MoB (tetragonal, I41/amd, 16 atoms per cell) | measured | unit cell volume 163.9 Å³